Formula, Space group, Case, Method, Remark, Result
SrIn2Se4, Fddd, "F on Se's site, site 32h at 0.01 0.0 0.16, in the growth that favours it most", r²SCAN+rVV10 with HSE06 band edges, -, formation energy in the +1 charge state with the Fermi level at the valence band maximum 0.18 eV; formation energy in the -1 charge state with the Fermi level at the valence band maximum 3.53 eV
LiSi2N3, "Cmc21, no. 36", "Li-on-Si antisite (Li(Si)), in the growth environment that most promotes this defect", r²SCAN with HSE06 band edges, -, formation energy in the -2 charge state with the Fermi level at the valence band maximum 9.05 eV; formation energy in the -3 charge state with the Fermi level at the valence band maximum 12.41 eV
CuBSeS, "Cc, no. 9", "S-on-B antisite (S(B)), in the growth environment that most promotes this defect", r²SCAN with HSE06 band edges, -, formation energy in the -1 charge state with the Fermi level at the valence band maximum 4.65 eV; formation energy in the -2 charge state with the Fermi level at the valence band maximum 6.35 eV; formation energy in the -3 charge state with the Fermi level at the valence band maximum 8.52 eV
BaAuSF, "Cmme, no. 67", "substitutional Eu on the Ba site (Eu(Ba)), in the growth environment that most promotes this defect", r²SCAN with HSE06 band edges, -, formation energy in the 0 charge state with the Fermi level at the valence band maximum 0.25 eV; formation energy in the -1 charge state with the Fermi level at the valence band maximum 3.06 eV
SrMg2Sb2, "P-3m1, no. 164", "substitutional C on the Sb site (C(Sb)), in the growth environment that most promotes this defect", r²SCAN+rVV10 with HSE06 band edges, -, formation energy in the 0 charge state with the Fermi level at the valence band maximum 3.05 eV; formation energy in the -1 charge state with the Fermi level at the valence band maximum 3.09 eV
Li4UO5, I4/m, "interstitial H, in the growth that favours it most", r²SCAN with HSE06 band edges, -, formation energy in the +1 charge state with the Fermi level at the valence band maximum -1.58 eV; formation energy in the 0 charge state with the Fermi level at the valence band maximum 1.04 eV
orthorhombic Y2W3O12, "Pbcn, no. 60", "substitutional Zr on the Y site (Zr(Y)), in the growth environment that most promotes this defect", r²SCAN with HSE06 band edges, -, formation energy in the +1 charge state with the Fermi level at the valence band maximum -3.21 eV; formation energy in the 0 charge state with the Fermi level at the valence band maximum 1.87 eV; formation energy in the -1 charge state with the Fermi level at the valence band maximum 7.57 eV
SrYF5, "C2/c, no. 15", "Y-on-Sr antisite (Y(Sr)), in the growth environment that most promotes this defect", r²SCAN with HSE06 band edges, -, formation energy in the +1 charge state with the Fermi level at the valence band maximum -6.81 eV; formation energy in the 0 charge state with the Fermi level at the valence band maximum 1.43 eV; formation energy in the -1 charge state with the Fermi level at the valence band maximum 10.13 eV; formation energy in the -2 charge state with the Fermi level at the valence band maximum 19.16 eV; formation energy in the -3 charge state with the Fermi level at the valence band maximum 28.78 eV
BaAg2PdF6, "C2/m, no. 12", "H interstitial (H(i)), in the growth environment that most promotes this defect", r²SCAN with HSE06 band edges, -, formation energy in the 0 charge state with the Fermi level at the valence band maximum 1.30 eV; formation energy in the -1 charge state with the Fermi level at the valence band maximum 4.03 eV
Mg2InPN4, "Pmn21, no. 31", "substitutional Fe on the Mg site (Fe(Mg)), atomic chemical potentials pinned by the products of host decomposition", r²SCAN with HSE06 band edges, -, formation energy in the +1 charge state with the Fermi level at the valence band maximum -1.71 eV; formation energy in the 0 charge state with the Fermi level at the valence band maximum 0.34 eV; formation energy in the -1 charge state with the Fermi level at the valence band maximum 3.92 eV
GaAs, -, "substitutional Si on the Ga site (Si(Ga)), in the growth environment that most promotes this defect", r²SCAN with HSE06 band edges, further charges may be stable, formation energy in the +1 charge state with the Fermi level at the valence band maximum -0.28 eV; formation energy in the 0 charge state with the Fermi level at the valence band maximum 1.07 eV
B4C, "Cm, no. 8", "substitutional N on the C site (N(C)), 2a position (0.57, 0, 0.92), optimal growth conditions for forming this defect", r²SCAN with HSE06 band edges, -, formation energy in the +1 charge state with the Fermi level at the valence band maximum -0.24 eV; formation energy in the 0 charge state with the Fermi level at the valence band maximum 2.85 eV; formation energy in the -1 charge state with the Fermi level at the valence band maximum 5.19 eV